MgZn3O4 (P3m1) was studied in r²SCAN, where its unit cell volume equals 94.88 Å³, its number of atoms in the cell equals 8 and its volume per atom equals 11.86 Å³.

Within GGA-PBE, TlCsPo (P-43m, #215) is found to have a cell volume (Z = 4) of 597.2 Å³.

Within rev-vdW-DF2, α-As2Te3 (C2/m) is found to have a unit cell volume of 575.0 Å³ and a number of formula units Z of 4.

Sn2Ni2CuAg3 (Amm2, #38) was studied in SevenNet-0 (machine-learned potential), where its cell volume equals 263.1 Å³ and its number of atoms in the cell equals 16.

Sn4PdNiOs2Ta4 (I-4, #82) was studied in r2SCAN+rVV10, where its volume of the conventional unit cell (24 atoms) equals 461.7 Å³ and its volume per atom equals 19.24 Å³.

Within r²SCAN, Co6H (P-3m1, #164) is found to have a conventional cell volume of 67.55 Å³, a number of atoms in the cell of 7 and a volume per atom of 9.650 Å³.

Within GGA-PBEsol, pyrite FeS2 is found to have a unit cell volume (Z = 4) of 151.3 Å³.

Within r²SCAN, PrNi12B6 (Cmc21) is found to have a cell volume V (76 atoms) of 766.8 Å³ and a volume per atom of 10.09 Å³.

Within r2SCAN+rVV10, IrBa2H5 (Pmn21, #31) is found to have a unit-cell volume of 258.7 Å³, a number of atoms in the cell of 16 and a volume per atom of 16.17 Å³.

hexagonal Ce2O3 was studied in optB88-vdW, where its volume of the conventional unit cell (5 atoms) equals 77.05 Å³ and its volume per atom equals 15.41 Å³.

Within LDA, TiBe5 (P6/mmm, #191) is found to have a unit cell volume of 54.02 Å³ and a number of atoms in the cell of 6.

GeAs2Te2 (C2/m, #12) was studied in r2SCAN+rVV10, where its unit-cell volume (20 atoms) equals 592.6 Å³.

SnHgCa (P63/mmc, #194) was studied in SG4, where its unit cell volume (Z = 2) equals 154.5 Å³ and its volume per atom equals 25.75 Å³.

Within MACE-MPA-0 (machine-learned potential), Pb3ZnSeTe3 (Pm) is found to have a volume of the unit cell (8 atoms) of 289.0 Å³ and a volume per atom of 36.13 Å³.

Li3KO2 (Pn-3m, #224) was studied in HSE, where its unit cell volume equals 155.2 Å³ and its number of formula units Z equals 2.

Within r²SCAN, NiCoTi4As2 (Pm, #6) is found to have a cell volume of 118.6 Å³, a number of formula units Z of 1 and a volume per atom of 14.82 Å³.

monoclinic Ga2S3 (Cc) was studied in BEEF-vdW, where its conventional cell volume equals 459.0 Å³ and its number of formula units Z equals 4.

Within r²SCAN, KRbSrCd2S4 (Cm) is found to have a unit cell volume of 510.8 Å³ and a number of formula units Z of 2.

HfBa2O4 (I4/mmm, #139) was studied in SCAN, where its conventional cell volume (Z = 2) equals 232.6 Å³.

GeSb2Se2Te2 (Cm, #8) was studied in rVV10, where its unit cell volume equals 839.7 Å³, its number of formula units Z equals 4 and its volume per atom equals 29.99 Å³.

Within MACE-MPA-0 (machine-learned potential), ZrHf3O8 (I-42m, #121) is found to have a unit cell volume of 273.7 Å³ and a number of formula units Z of 2.

TiW2O8 (C2/c) was studied in r2SCAN+rVV10, where its unit-cell volume equals 513.9 Å³ and its number of formula units Z equals 4.

Within optB86b-vdW, SrLiAs (Pnma, #62) is found to have a unit cell volume of 274.0 Å³ and a number of formula units Z of 4.

Within r2SCAN+D3(BJ), GaCl2I (C2/m) is found to have a unit cell volume of 550.2 Å³ and a number of atoms in the cell of 16.

ordered In0.25Al0.25Ga0.5P0.75As0.25 (Pm, #6) was studied in PET-OMat-S (machine-learned potential), where its unit cell volume (8 atoms) equals 183.0 Å³ and its volume per atom equals 22.87 Å³.

Zr5Hf4N10 (P63/mmc, #194) was studied in r²SCAN, where its unit cell volume (Z = 2) equals 457.9 Å³.

Within MEAM (force field), Co5FeMn2 (I4/mmm, #139) is found to have a unit cell volume of 181.6 Å³ and a number of formula units Z of 2.

KNbO3 (Pm-3m) was studied in r²SCAN, where its volume of the unit cell equals 63.85 Å³, its number of atoms in the cell equals 5 and its volume per atom equals 12.77 Å³.

BTaO4 (F-43m, #216) was studied in LDA+U, where its volume of the conventional unit cell equals 430.0 Å³, its number of formula units Z equals 4 and its volume per atom equals 17.91 Å³.

SnPbO3 (P4mm, #99) was studied in PET-OMAD-S (machine-learned potential), where its cell volume equals 68.67 Å³ and its number of formula units Z equals 1.

CuYBC (P4/nmm, #129) was studied in GGA-PBEsol, where its conventional cell volume (Z = 2) equals 97.98 Å³.

Within SevenNet-l3i5 (machine-learned potential), L12 Ni3Ge is found to have a conventional cell volume of 45.38 Å³, a number of atoms in the cell of 4 and a volume per atom of 11.35 Å³.